DFT results

Task: estimate the DFT-r2SCAN result for LiRhF6 (R-3, no. 148).
Answer: nearest neighbours (Rh–F) 1.87 Å and nearest neighbours (Li–F) 2.01 Å

Task: estimate the DFT-r2SCAN result for Fe3Pt12Ga (P4/mmm, no. 123).
Answer: nearest neighbours (Fe–Pt) 2.73 Å, nearest neighbours (Pt–Pt) 2.74 Å and nearest neighbours (Pt–Ga) 2.75 Å

Q: What does r2SCAN+U give for K2WF6 (C2/m)?
A: The nearest neighbours (W–F) is 1.96 Å and the nearest neighbours (K–F) is 2.75 Å.

Task: estimate the r2SCAN+U result for Sr2MnMoO6 (P2_1/c, no. 14).
Answer: nearest neighbours (Mo–O) 1.92 Å, nearest neighbours (Mn–O) 2.14 Å and nearest neighbours (Sr–O) 2.51 Å

Q: What does DFT-r2SCAN give for VCrPt6 (P-6m2, no. 187)?
A: The nearest neighbours (Pt–Pt) is 2.72 Å, the nearest neighbours (Cr–Pt) is 2.75 Å and the nearest neighbours (V–Pt) is 2.75 Å.

Q: What does DFT-r2SCAN give for Pd5Pt6In (Immm, no. 71)?
A: The nearest neighbours (Pd–In) is 2.76 Å, the nearest neighbours (Pt–Pt) is 2.76 Å and the nearest neighbours (Pd–Pt) is 2.77 Å.

Q: What does r2SCAN+U give for LiAgPuCl6 (P-31c, no. 163)?
A: The nearest neighbours (Li–Cl) is 2.58 Å, the nearest neighbours (Pu–Cl) is 2.61 Å and the nearest neighbours (Ag–Cl) is 2.75 Å.

Q: What does DFT-r2SCAN give for Na4MgGe2S6 (C2, no. 5)?
A: The nearest neighbours (Ge–S) is 2.21 Å, the nearest neighbours (Mg–S) is 2.66 Å and the nearest neighbours (Na–S) is 2.80 Å.

Task: estimate the DFT-r2SCAN result for calcium hexafluorozirconate (CaZrF6) (Cmme, no. 67).
Answer: nearest neighbours (Zr–F) 2.02 Å and nearest neighbours (Ca–F) 2.30 Å

Q: What does r2SCAN+rVV10 give for LiPuBr5 (C2/c)?
A: The nearest neighbours (Li–Br) is 2.52 Å and the nearest neighbours (Pu–Br) is 2.72 Å.

Task: estimate the r2SCAN+rVV10 result for Pb2SBr2 (Cmcm, no. 63).
Answer: nearest neighbours (Pb–S) 2.73 Å and nearest neighbours (Pb–Br) 3.05 Å

Q: What does DFT-r2SCAN give for SrIrAl5 (P4/mmm, no. 123)?
A: The nearest neighbours (Ir–Al) is 2.56 Å and the nearest neighbours (Sr–Al) is 3.09 Å.

Task: estimate the DFT-r2SCAN result for Y6CoIr (Pmc21).
Answer: nearest neighbours (Y–Co) 2.69 Å and nearest neighbours (Y–Ir) 2.72 Å

Task: estimate the DFT-r2SCAN result for SmNi4Sn2 (I4/mcm, no. 140).
Answer: nearest neighbours (Ni–Ni) 2.48 Å, nearest neighbours (Ni–Sn) 2.53 Å and nearest neighbours (Sm–Ni) 3.02 Å

Q: What does r2SCAN+rVV10 give for Cs3Ce3SnS8 (R-3m, no. 166)?
A: The nearest neighbours (Sn–S) is 2.69 Å, the nearest neighbours (Ce–S) is 2.82 Å and the nearest neighbours (Cs–S) is 3.49 Å.

Task: estimate the DFT-r2SCAN result for Ru5GaAl6 (Immm, no. 71).
Answer: nearest neighbours (Ru–Al) 2.50 Å and nearest neighbours (Ga–Al) 2.73 Å

Task: estimate the DFT-r2SCAN result for NiCr2Se4 (C2/m).
Answer: nearest neighbours (Cr–Se) 2.49 Å and nearest neighbours (Ni–Se) 2.50 Å

Task: estimate the DFT-r2SCAN result for CaAg3Zn2 (Cmcm, no. 63).
Answer: nearest neighbours (Ag–Zn) 2.60 Å and nearest neighbours (Ca–Ag) 3.26 Å

Task: estimate the DFT-r2SCAN result for 4H-BaRuO3 (P63/mmc).
Answer: nearest neighbours (Ru–O) 1.99 Å and nearest neighbours (Ba–O) 2.87 Å

Q: What does DFT-r2SCAN give for Mn6Ni16As7 (Fm-3m, no. 225)?
A: The nearest neighbours (Ni–As) is 2.30 Å and the nearest neighbours (Mn–Ni) is 2.65 Å.

Task: estimate the DFT-r2SCAN result for V6Mn7 (R-3m, no. 166).
Answer: nearest neighbours (V–V) 2.14 Å, nearest neighbours (Mn–Mn) 2.37 Å and nearest neighbours (V–Mn) 2.62 Å

Task: estimate the DFT-r2SCAN result for Ca2IrIn8 (P4/mmm, no. 123).
Answer: nearest neighbours (Ir–In) 2.77 Å, nearest neighbours (In–In) 2.97 Å and nearest neighbours (Ca–In) 3.24 Å

Q: What does r2SCAN+rVV10 give for C20H12N4NiS8 (P-1)?
A: The nearest neighbours (C–H) is 1.09 Å, the nearest neighbours (C–N) is 1.16 Å, the nearest neighbours (C–C) is 1.36 Å, the nearest neighbours (C–S) is 1.72 Å and the nearest neighbours (Ni–S) is 2.13 Å.

Task: estimate the DFT-r2SCAN result for Pd8Ga (I4/mmm, no. 139).
Answer: nearest neighbours (Pd–Ga) 2.59 Å and nearest neighbours (Pd–Pd) 2.68 Å